Compound & Symmetry & Functional & Remark & Total spin moment per formula unit [μB] \\
\hline
antiperovskite NNd3Pb & Pm-3m & DFT (r2SCAN) & 4f moments left out & 0.00 \\
PrPd2Ga & Pnma & DFT (r2SCAN) & 4f moments left out & 0.00 \\
Co$_{2}$AlSi & P4/mmm, no. 123 & hybrid DFT (HSE06) & - & 1.38 \\
KPrO2 & R-3m & hybrid DFT (HSE06) & other calculations of this phase find no net moment & 2.0 \\
clinopyroxene MnGeO$_{3}$ & - & r2SCAN+U & - & 0.00 \\
YbNiH$_{5}$ & Immm, no. 71 & DFT (r2SCAN) & the magnetic order is undecided & 0.1 \\
SrZnSn$_{5}$ & C2/m, no. 12 & DFT (r2SCAN) & - & 0.00 \\
Sr$_{2}$TeF$_{2}$ & I4/mmm, no. 139 & DFT (r2SCAN) & - & 0.00 \\
Sc$_{3}$GaN$_{4}$ & Pmn2$_{1}$, no. 31 & DFT (r2SCAN) & - & 0.00 \\
TaOF3 & Imm2 & r2SCAN+rVV10 & - & 0.00 \\
K$_{2}$BaSrAs$_{2}$ & P2$_{1}$/m, no. 11 & r2SCAN+rVV10 & - & 0.00 \\
Cs2Te3 & Cmc21 & DFT (PBEsol) & - & 0.00 \\